First-principles data

- Al2CuIr (P4/mmm): PET-OMat-S (machine-learned potential) formation energy -0.57 eV per atom
- RuNbB (Pmma): r2SCAN meta-GGA formation energy -0.63 eV per atom
- Cu3GdS3 (R-3): r2SCAN meta-GGA formation energy -1.00 eV per atom
- Rb2SF6 (Pc): r2SCAN meta-GGA formation energy -2.27 eV per atom
- KCu2S2 (I4/mmm): r2SCAN+rVV10 formation energy -0.70 eV per atom
- AlGd2 (Pnma): r2SCAN meta-GGA formation energy -0.30 eV per atom
- NbTiHfN3 (I4mm): DFT (PBEsol) formation energy -1.71 eV per atom
- InScBa2O5 (P4/nmm): r2SCAN meta-GGA formation energy -2.85 eV per atom
- calcium metatantalate (P-31m): r2SCAN meta-GGA formation energy -3.24 eV per atom
- In2PSb (R-3m): PET-OMat-S (machine-learned potential) formation energy 0.02 eV per atom
- cubic Laves phase Ir2Yb: DFT (PBE) formation energy -0.61 eV per atom
- PtSeI (P4_2/mmc): r2SCAN+rVV10 formation energy -0.30 eV per atom
- NbInTl4S6 (Cm): MS2 (remark: doubtful: it includes the strain energy of another functional's geometry) formation energy -0.52 eV per atom
- CaZn(SeCN)4 (P-1): r2SCAN meta-GGA formation energy -0.10 eV per atom
- TiSnS2 (R-3m): r2SCAN meta-GGA formation energy -1.11 eV per atom
- NbCuS2 (P-6m2): r2SCAN meta-GGA formation energy -0.92 eV per atom
- Pt2MoSi3 (Pmc2_1): DFT (PBE) formation energy -0.63 eV per atom
- LuNbO4 (P2/c): r2SCAN meta-GGA formation energy -3.42 eV per atom
- Al2SrSi2 (P-3m1): DFT (PBEsol) formation energy -0.31 eV per atom
- Bi2Rh3Se2 (C2/m): r2SCAN meta-GGA formation energy -0.37 eV per atom
- ZnBaLi2SbAs (C2/m): DFT (PBE) formation energy -0.74 eV per atom
- Pb3AgSe4 (I4/mcm): r2SCAN+rVV10 formation energy -0.47 eV per atom
- AgCsCl2 (R-3m): r2SCAN meta-GGA formation energy -1.38 eV per atom
- WVHfC2 (R3m): r2SCAN meta-GGA formation energy -0.52 eV per atom